First-principles data

Crystal & Symmetry & Theory & Result \\
\hline
CsRbAu2Te2Se4 & C2 & PET-OMat-S+D3(BJ) (machine-learned potential) & cell volume 627.9 Å³; number of formula units Z 2 \\
Al$_3$GaN$_4$ & Cm & PET-MAD-S 1.6 (machine-learned potential) & unit cell volume 170.6 Å³; number of atoms in the cell 16; volume per atom 10.66 Å³ \\
Zn2WCu12 & C2/m & r²SCAN & cell volume V (Z = 2) 365.3 Å³ \\
AgScBaSe$_3$ & Cmcm & PET-OMAD-S (machine-learned potential) & unit cell volume 588.0 Å³; number of atoms in the cell 24 \\
SnPd$_4$Mg$_2$Y & R$\bar{3}$m & r²SCAN & unit-cell volume (hexagonal axes) 426.0 Å³; number of atoms in the cell 24 \\
In3Ga2As3Sb2 & F222 & PET-OMat-S (machine-learned potential) & volume of the unit cell (40 atoms) 1194 Å³; volume per atom 29.86 Å³ \\
Ta$_6$ScGe & Pmmn & r²SCAN & unit cell volume 587.8 Å³; number of formula units Z 4; volume per atom 18.37 Å³ \\
K4NiO4 & P42/nmc & r²SCAN & volume of the conventional unit cell (18 atoms) 316.8 Å³; volume per atom 17.60 Å³ \\
chalcopyrite CuGaTe2 & I-42d & r²SCAN & unit cell volume (Z = 4) 437.3 Å³ \\
Sc$_2$AgNaO$_4$ & P$\bar{3}$m1 & r²SCAN & unit cell volume (8 atoms) 101.5 Å³ \\
Pd$_2$BeS$_3$ & I$\bar{4}$m2 & r²SCAN & cell volume (Z = 2) 208.0 Å³ \\
SnHfSr$_2$O$_6$ & P4/mmm & SevenNet-0 (machine-learned potential) & unit cell volume 140.5 Å³; number of formula units Z 1 \\
Pt$_5$CeSb & R$\bar{3}$m & r²SCAN & unit cell volume (hexagonal axes) 777.8 Å³; number of formula units Z 6 \\
Zn$_4$SbP$_3$I$_4$ & Cm & rev-vdW-DF2 & volume of the unit cell (Z = 2) 693.4 Å³ \\
dysprosium platinum aluminum silicide (Dy2PtAl4Si2) & I4/mmm & r²SCAN & unit-cell volume (18 atoms) 337.0 Å³ \\
TlReO4 & I41/a & r²SCAN+rVV10 & unit-cell volume 420.2 Å³; number of formula units Z 4 \\